Computed values

We ran r2SCAN meta-GGA on cubic CuSb2S4 (space group Fd-3m, #227) and found that its K_0 is 72 GPa.